Calculated properties

Crystal & Symmetry & System & Theory & Remark & Result \\
\hline
CaPtIn & Pnma & - & r2SCAN & - & √⟨u²⟩ per Cartesian component for Ca at 298 K 0.102 Å; √⟨u²⟩ per Cartesian component for Pt at 298 K 0.095 Å; √⟨u²⟩ per Cartesian component for In at 298 K 0.092 Å \\
FeCo$_6$Ga & P-6m2 & - & r2SCAN & - & Drude plasma energy ħΩ_p 5.11 eV; root-mean-square Fermi velocity 3.52 ×10⁵ m/s; product of electrical resistivity ρ and carrier mean free path λ 9.87 ×10⁻¹⁶ Ω m²; smallest principal plasma frequency 4.89 eV; ω$_p$,max 5.53 eV; product of resistivity and electron mean free path along the most favourable axis 8.93 ×10⁻¹⁶ Ω m² \\
C$_{12}$H$_{15}$N$_3$S & P-1 & - & r²SCAN+rVV10 & - & formation energy per atom -0.04 eV/atom \\
ordered Ba$_{0.5}$Sr$_{1.5}$Ge & Pmc2$_1$ & - & r2SCAN & - & average vibrational frequency of the barium atoms 69 1/cm; average vibrational frequency of the strontium atoms 96 1/cm; average vibrational frequency of the germanium atoms 109 1/cm \\
Tl2Cu2ZrTe4 & C222 & - & r²SCAN+rVV10 & - & net spin moment 0.00 μB per atom \\
KTlH$_2$Cl$_4$ & I422 & - & r2SCAN & - & formation energy per atom -1.17 eV/atom \\
non-crystalline Hf–Zr–Al–Nb–O (16.8 at.% Hf, 9 at.% Zr, 4.4 at.% Al, 3.4 at.% Nb and 66.5 at.% O) & - & - & r²SCAN+rVV10 & a learned potential made the glass & mass per unit volume 7.18 g/cm³ \\
MnIBr & P2$_1$/c & - & r²SCAN+U+rVV10 & - & c-axis hole mass m$_h$,c 1.2 m_e; m$_h$* along b 1.9 m_e \\
ZrTi$_4$Co & P4/mmm & - & MACE-MPA-0 (machine-learned potential) & - & formation energy per atom -0.12 eV/atom \\
Y$_4$Hf$_3$O$_{12}$ & P-1 & - & r2SCAN & - & mean atomic volume 13.1 Å3/atom \\
Al$_x$Ga$_{1-x}$As (x = 0.1875)/GaAs$_{1-x}$P$_x$ (x = 0.3125) heterostructure, coherently strained to (001)-oriented GaAs$_{0.875}$P$_{0.125}$ & - & - & HSE06 + SOC & - & CBM of GaAs$_{0.6875}$P$_{0.3125}$ relative to Al$_{0.1875}$Ga$_{0.8125}$As 0.040 eV; VBM of Al$_{0.1875}$Ga$_{0.8125}$As relative to GaAs$_{0.6875}$P$_{0.3125}$ 0.021 eV; theoretical E$_g$(Al$_{0.1875}$Ga$_{0.8125}$As) 1.562 eV; theoretical E$_g$(GaAs$_{0.6875}$P$_{0.3125}$) 1.622 eV \\
film of rock-salt MgO(100) on SnSe(010) [Cmcm], fit 2 & - & - & r²SCAN+rVV10 with HSE06 band edges & - & VBM of MgO relative to SnSe -2.10 eV; CBM of MgO relative to SnSe 4.10 eV \\
ordered PtGe$_{0.5}$Si$_{0.5}$ & Pmc2$_1$ & - & r2SCAN & - & occupation n_3p per Si atom 2.7; normalized first moment of the occupied Si 3p projected density of states about E$_F$ -5.02 eV \\
Cd$_2$GeSiAs$_4$ & I-4 & - & HSE06 + SOC & - & Seebeck coefficient S$_a$ of the undoped material at 600 K -588 μV K⁻¹; Seebeck coefficient S$_a$ of the undoped material at 900 K -391 μV K⁻¹; undoped thermopower at 600 K with ∇T along c -507 μV K⁻¹; undoped thermopower at 900 K with ∇T along c -359 μV K⁻¹ \\
Cs$_2$MgH$_4$ & Pnma & - & r2SCAN & - & √⟨u²⟩ per Cartesian component for Cs at 0 K 0.054 Å; √⟨u²⟩ per Cartesian component for Mg at 0 K 0.070 Å; √⟨u²⟩ per Cartesian component for H at 0 K 0.183 Å \\
C$_{19}$H$_{13}$BrO & P-1 & - & r²SCAN+rVV10 & - & hole effective mass m$_h$* at 17° from [010] 4.1 m_e; m$_h$* (17° from a) 11 m_e \\
lanthanum fluoroselenide & P-6m2 & - & PET-OMAD-S (machine-learned potential) & without LO-TO splitting & maximum zone-center phonon frequency (no LO-TO splitting) 291 1/cm \\
Ca$_2$BiAlO$_6$ & P2$_1$/c & - & r²SCAN shifted to the HSE06 gap & - & energy at which direct absorption first reaches 1 per micrometre 3.41 eV; theoretical excess of the optical onset over the energy gap 0.19 eV; energy at which direct absorption first reaches 10 per micrometre 3.64 eV; direct-transition absorption coefficient α(589 nm) 0.00 per μm; maximum theoretical PV efficiency for a 0.5-micrometer-thick absorber (direct absorption only) 1.6 % \\
alpha-quartz silicon dioxide & P3$_2$21 & C on the Si site adjacent to B on the Si site & HSE06 & - & (0/-1) defect level above the top of the valence band 3.05 eV; (0/-1) defect level below the bottom of the conduction band 4.73 eV \\
Ni$_2$In$_3$ & P-3m1 & - & r2SCAN & - & dω/dP of the highest-frequency phonon 4.1 cm-1/GPa; Grüneisen parameter of the highest-frequency mode 2.09; smallest Gruneisen parameter of phonon modes at 50 cm-1 and above 1.4; B$_0$ 109 GPa \\
Sr$_4$PdPt$_3$ & Pmm2 & - & r2SCAN & - & Fermi-level DOS projected onto Sr 4d orbitals (per eV per Sr atom) 0.10; Fermi-level DOS projected onto Pd 4d orbitals (per eV per Pd atom) 0.080; Fermi-level DOS projected onto Pt 5d orbitals (per eV per Pt atom) 0.10 \\
ScHfB$_4$ & C2/m & (1 0 0)-oriented surface & PBEsol & - & work function Φ 4.09 eV \\
L21 TiCu$_2$Al & - & ε_[110] = +1.5%, uniaxial & PBEsol & - & lowest q = 0 optical phonon frequency ν$_{opt}$ (minus sign if imaginary) 136.7 1/cm \\
Fe3NiAs4 & Pm & - & r2SCAN & - & occupation n_3d per Fe atom 6.9; normalized first moment of the occupied Fe 3d projected density of states about E$_F$ -2.66 eV; occupation n_3d per Ni atom 8.8; normalized first moment of the occupied Ni 3d projected density of states about E$_F$ -2.61 eV; occupation n_4s per As atom 1.7; normalized first moment of the occupied As 4s projected density of states about E$_F$ -12.09 eV \\
ordered W$_{0.25}$Mo$_{0.75}$Fe$_2$ & P3m1 & - & r2SCAN & - & elastic stiffness constant C$_{11}$ 362 GPa; elastic stiffness constant C$_{12}$ 132 GPa; elastic stiffness constant C$_{13}$ 126 GPa; elastic stiffness constant C$_{33}$ 370 GPa; elastic stiffness constant C$_{44}$ 102 GPa; elastic stiffness constant C$_{14}$ 0.6 GPa \\
Cu2AgAu2Al2 & C2/m & - & r2SCAN & - & unscreened plasma energy of the conduction electrons 6.41 eV; minimum Drude plasma frequency over polarization directions 6.25 eV; position of the lowest plasmon resonance 12.01 eV; plasmonic FOM (−Re ε/Im ε) at 633 nm 0.88; opaque-surface solar absorptance α$_{sol}$ 28 %; daylight transmittance of a 10 nm film 27 % \\
Ba$_6$RhPtAg$_2$ & P2$_1$/c & - & r2SCAN & - & N(E$_F$) with SOC 0.71 per eV per atom \\
SrTaF7 & P21/m & interstitial H, in the growth that favours it most & r²SCAN with HSE06 band edges & - & defect formation energy with E$_F$ halfway between the VBM and CBM 0.35 eV \\
ScHf$_2$CuAu$_2$Zn$_3$ & Amm2 & - & r2SCAN & - & Drude plasma energy ħΩ_p 3.54 eV; root-mean-square Fermi velocity 3.90 ×10⁵ m/s; product of electrical resistivity ρ and carrier mean free path λ 16.9 ×10⁻¹⁶ Ω m²; smallest principal plasma frequency 1.95 eV; ω$_p$,max 5.35 eV; product of resistivity and electron mean free path along the most favourable axis 8.54 ×10⁻¹⁶ Ω m² \\
ScZrPtCu & F-43m & - & r2SCAN & - & C$_{abs}$/V of a small sphere in water (400–700 nm) 24 μm²/μm³; C$_{abs}$/V of a small sphere in water (700–1350 nm) 6.4 μm²/μm³ \\
perovskite CaMoO$_3$ & - & - & r2SCAN & - & minimum plasma frequency over polarization directions 0.57 eV; ratio of the second-largest to the largest principal plasma energy 0.16; flat-surface solar absorptance 60 %; daylight transmittance at a film thickness of 10 nm 68 %; plasmonic FOM (−Re ε/Im ε) at 633 nm 0.00; 633 nm reflectivity 41 % \\
Hf$_4$Ni$_2$AsP & Pm & - & r2SCAN & - & Drude plasma energy ħΩ_p 2.99 eV; root-mean-square Fermi velocity 3.30 ×10⁵ m/s; product of electrical resistivity ρ and carrier mean free path λ 20.4 ×10⁻¹⁶ Ω m²; smallest principal plasma frequency 1.79 eV; ω$_p$,max 4.30 eV; product of resistivity and electron mean free path along the most favourable axis 11.1 ×10⁻¹⁶ Ω m² \\